Simulation summary

Pd2PtCu (Cmmm), (010) surface by r²SCAN => surface energy per unit area 1.91 J/m2
NbS2Br2 (P-1, triclinic) by r²SCAN+rVV10 => number of electrons in occupied 4d states per Nb atom 3.9, number of electrons in occupied 3p states per S atom 4.1, S 3p-band center vs. VBM (occupied states) -4.08 eV, number of electrons in occupied 4p states per Br atom 5.3, Br 4p-band center vs. VBM (occupied states) -2.86 eV
Rb2GeBr2F4 (I4/mmm, tetragonal) by r²SCAN+rVV10 => electric field gradient V_zz at F 14.5 ×10²¹ V/m², asymmetry parameter of the electric field gradient at F 0.09
Ta2NbMoS8 (Pmm2, orthorhombic), S-site Br (next to 2 Mo and 1 Ta), 1 of 16 replaced by HSE06+D3(BJ) => density of states N(E) averaged over approximately E_F ± 0.4 eV 0.307 states/eV per atom
ZnSiAs2 (100)/MgGeP2 (100) heterojunction, fit 2 by r²SCAN+rVV10 with HSE06 band edges (remark: not checked against measurements) => valence band step from MgGeP2 to ZnSiAs2 0.74 eV, conduction band step from MgGeP2 to ZnSiAs2 0.35 eV
LaCuAlSi2 (I4mm, tetragonal) by HSE06 => ΔH_f -0.46 eV atom⁻¹
Hf3TaP4 (P3m1, trigonal) by SevenNet-l3i5 (machine-learned potential) => volume 17.5 A^3/atom
UCuP2 (I4/mmm, tetragonal) by r²SCAN => volume-specific absorption cross-section σ_abs/V of a small sphere in H₂O (400–700 nm) 13 μm²/μm³, volume-specific absorption cross-section σ_abs/V of a small sphere in H₂O (700–1350 nm) 4.9 μm²/μm³
trirutile Ta2VO6 by r²SCAN+U => compression modulus 206 GPa
TiP2S6 (R3), sheet, 2 layers by rVV10 => cleavage energy 0.33 J/m2
TiFeNiAl (F-43m, cubic) by WC => magnetization M 0.11 μ_B/atom
Na3Li(CO3)2 (C2/m, monoclinic) by r²SCAN => E above hull 19 meV atom⁻¹, cohesive energy per atom 4.99 eV atom⁻¹, density 2.61 g/cm3
ScTi3Co4 (P4/mmm, tetragonal) by r²SCAN => density of states at the Fermi energy 0.47 per eV per atom
Pd3PtAu12 (P4/mmm) by r²SCAN => reflectance (λ = 450 nm) 54 %, reflectance (λ = 550 nm) 51 %, reflectance (λ = 633 nm) 60 %, reflectance (λ = 650 nm) 61 %
CsLi17Nb18O36 (Pm, monoclinic) by r²SCAN => ΔH_f -2.56 eV atom⁻¹
a-HfO2-Al2O3 (molar ratio 95.3:4.7) by r²SCAN (remark: a learned potential made the glass) => total dielectric constant (electronic + ionic) 17.884
strontium copper borate (I-42m, tetragonal) by r²SCAN => ΔH_f -2.10 eV atom⁻¹
Cs3Eu2Cl9 (P-3m1, trigonal) by r²SCAN+rVV10 => effective DOS N_v (T = 300 K) 1.6e+20 cm⁻³, ΔE to next VB (same spin) 0.00 eV, separation of the valence-band edges of the two spin channels 0.27 eV
La2AgZn (P4/mmm, tetragonal) by r²SCAN => elastic stiffness constant C11 74.0 GPa, elastic stiffness constant C12 42.4 GPa, elastic stiffness constant C13 41.7 GPa, elastic stiffness constant C33 57.1 GPa, elastic stiffness constant C44 28.7 GPa, elastic stiffness constant C66 30.2 GPa
RbLiCd3O4 (Cm, monoclinic) by r²SCAN => E(VB) − E(VB−1) 0.01 eV
BaRuSbO6 (P312, trigonal) by r²SCAN => E above hull 26 meV atom⁻¹, cohesive energy per atom 4.95 eV atom⁻¹, density 5.44 g/cm3, formation energy with SOC -1.840 eV atom⁻¹
Ca2Ni4SnSi (P-3m1, trigonal) by r²SCAN => real part of the dielectric function at 633 nm -1.9, imaginary dielectric function ε_2(633 nm) 9.9
a-In2O3–MgO–GeO2 (49.3 mol% In2O3, 43.3 mol% MgO, 7.5 mol% GeO2) by r²SCAN+rVV10 (remark: a learned potential made the glass; this method failed its lab check; its conductivities tend to be low) => κ_AF at 600 K 0.890 W/(m·K)
TcHICl6 (P1, triclinic) by r²SCAN+rVV10 shifted to the HSE06 gap => 589 nm refractive index along an indicatrix axis inclined at 48° to a 1.99, refractive index at 589 nm for light polarized at 18° to b 2.02, n (E ∥ c, λ = 589 nm) 2.57
Rb2Zn3(P2O7)2 (P21, monoclinic) by HSE06 => calculated minimum direct band gap 6.24 eV, calculated energy gap including spin-orbit interaction 6.21 eV
Y2ScRhGa3Ge2 (Amm2) by r²SCAN => first-neighbor distance r(Rh–Ga) 2.60 Å, first-neighbor distance r(Ga–Ge) 2.65 Å, first-neighbor distance r(Sc–Rh) 2.71 Å, first-neighbor distance r(Y–Rh) 2.87 Å
MnAu3Cd (P21/m) by HISS => calculated band gap E_g 0.00 eV
Zr8LiPdAg2 (I4/mmm, tetragonal) by r²SCAN => ΔH_f -0.16 eV atom⁻¹
CuScS2 (P3m1) by HSE06 with spin–orbit coupling => Seebeck tensor component S_aa at 900 K without doping -192 μV K⁻¹, thermoelectric power of the undoped crystal parallel to the c axis at 900 K 632 μV K⁻¹
BaTa4O6 (P4/mmm, tetragonal) by r²SCAN => ΔH_f -2.67 eV atom⁻¹
Ca2Pd2AgAu5 (P4/mbm, tetragonal) by r²SCAN => absolute value of the nuclear quadrupole coupling constant of palladium 154 MHz, highest ν_NQR(Pd) 44.7 MHz, electric field gradient V_zz at Ag -5.22 ×10²¹ V/m², asymmetry parameter of the electric field gradient at Ag 0.00
Li2In3Ge3 (I-4m2, tetragonal), (102) face by PBEsol => surface energy per unit area 0.70 J/m2